Calculated properties

Calculations on Sn4SeS5 (space group C2/m) with r2SCAN+rVV10 yield a DOS at EF with SOC of 0.27 per eV per atom.
With DFT-r2SCAN, we obtain for AuCuHf (space group I4mm) a DOS at EF with SOC of 0.33 per eV per atom.